Computed values

SnGe3Se3Te (Amm2, #38); LDA; unit cell volume 378.5 Å³; number of formula units Z 2; volume per atom 23.65 Å³
boron nitride (BN) (F-43m, #216); PET-OMat-S+D3(BJ) (machine-learned potential); unit cell volume (Z = 4) 46.80 Å³
MgSnZnSe3 (P3m1, #156); rMS-RPBEl; unit cell volume (6 atoms) 135.0 Å³
Ge2ZrHfO6 (Amm2, #38); MACE-MPA-0 (machine-learned potential); unit cell volume 290.8 Å³; number of atoms in the cell 20
SrPbAu4S4 (C2); optB86b-vdW; unit cell volume (20 atoms) 480.6 Å³
AgTaSb2S6 (P21/c, #14); r2SCAN+rVV10; unit cell volume (40 atoms) 934.8 Å³; volume per atom 23.37 Å³
YTi3N4 (P63/mmc, #194); GFN1-xTB (tight binding); unit cell volume (Z = 2) 158.0 Å³; volume per atom 9.876 Å³
LiPt2Al (Fm-3m, #225); r²SCAN; unit cell volume 212.3 Å³; number of atoms in the cell 16
AgCu4 (I4/mmm, #139); r2SCAN+D4; unit cell volume (10 atoms) 124.8 Å³
Sr3Zn5Al (P-62m, #189); r²SCAN; unit cell volume (Z = 1) 228.5 Å³
NbFeGe (P4/nmm, #129); r²SCAN; unit cell volume (6 atoms) 89.34 Å³
Hf2CN (C2, #5); PBE; unit cell volume (Z = 6) 292.0 Å³
Pb2PF (R-3m); PET-MAD-S 1.6 (machine-learned potential); unit cell volume (hexagonal axes, Z = 3) 272.9 Å³
MnRhCoAl (P-43m, #215); MACE-MPA-0 (machine-learned potential); unit cell volume 206.6 Å³; number of formula units Z 4
KCo2Zn9 (P6/mmm, #191); r²SCAN; unit cell volume 207.9 Å³; number of atoms in the cell 12
Cr2WSe5 (P312, #149); r2SCAN+rVV10; unit cell volume (32 atoms) 675.5 Å³
silicon monotelluride (SiTe) (Cmc21, #36); r2SCAN+rVV10; unit cell volume 229.4 Å³; number of formula units Z 4
Ni7Rh4H4 (C2/m, #12); r²SCAN; unit cell volume (Z = 2) 281.1 Å³
TiTaNb3C4 (Cm, #8); PET-OMat-S (machine-learned potential); unit cell volume 222.8 Å³; number of atoms in the cell 18; volume per atom 12.38 Å³
PdAuIn4 (P4/mmm, #123); PBEsol; unit cell volume (Z = 1) 133.8 Å³
HfZr5Ga2O2 (Amm2, #38); PBEsol; unit cell volume (20 atoms) 328.5 Å³
hexagonal lanthanum chloride; PET-OMAD-S (machine-learned potential); unit cell volume 218.5 Å³; number of formula units Z 2
half-Heusler LiMgP (F-43m, #216); LAK; unit cell volume 214.0 Å³; number of atoms in the cell 12
La2Pd4Pt2Si (C2/m, #12); PET-OMat-S (machine-learned potential); unit cell volume (Z = 2) 342.8 Å³